Q: What does r²SCAN give for Y₅Ir (space group C2/m)?
A: The resistivity times mean free path along worst axis is 51.9 ×10⁻¹⁶ Ω m².

Task: estimate the r²SCAN result for Gd3Ni5Al19 (space group Cmcm).
Answer: resistivity times mean free path along worst axis 71.1 ×10⁻¹⁶ Ω m²